Simulation summary

We ran PET-MAD-S 1.6 (machine-learned potential) on Li$_2$CdSnS$_3$Se in Cm and found that its incompressibility is 40 GPa.
We ran DFT (r2SCAN) on Co$_2$Sn$_3$S$_3$ in R-3 and found that its incompressibility is 99 GPa.
We ran r²SCAN+rVV10 on Na4PdPtTe4 in Pmc21 and found that its incompressibility is 30 GPa.
When CaLaFeMoO$_6$ in Pc is calculated with r²SCAN+U, the incompressibility is 179 GPa.
We ran EAM (force field) on FeCoPd$_2$ in P3m1 and found that its incompressibility is 175 GPa.
When La4MgIn12 in Im-3m is calculated with DFT (r2SCAN), the incompressibility is 55 GPa.
We ran DFT (r2SCAN) on Zr$_2$Fe$_3$Ir in R-3m and found that its incompressibility is 163 GPa.
When Sc$_2$HfN$_3$ in Immm is calculated with DFT-PBEsol, the incompressibility is 237 GPa.
We ran DFT-PBEsol on CdLuNO in Pmma and found that its incompressibility is 120 GPa.
We ran r²SCAN+rVV10 on BiInS$_2$ in R-3m and found that its incompressibility is 67 GPa.
We ran r²SCAN+rVV10 on Mg4VO5 in I4/m and found that its incompressibility is 175 GPa.
We ran DFT (r2SCAN) on Ba$_3$Ag$_8$ in C2/m and found that its incompressibility is 37 GPa.